{"compound": "Ta4Ti3", "space_group": "P6/mmm, hexagonal", "method": "PBEsol+DMFT", "Sommerfeld parameter γ [mJ/(mol K²)]": 31.955}
{"compound": "rock-salt TlBr", "space_group": "Fm-3m", "lab value": "TlBr (Pm-3m): standard entropy 29.5 cal/(mol K) (298 K)", "method": "r2SCAN+rVV10", "phonon entropy at 50 K [J/(mol K)]": 39.6, "phonon entropy at 100 K [J/(mol K)]": 70.0, "phonon entropy at 200 K [J/(mol K)]": 103.4, "phonon entropy at 298 K [J/(mol K)]": 123.2, "phonon entropy at 600 K [J/(mol K)]": 157.8, "phonon entropy at 1000 K [J/(mol K)]": 183.4}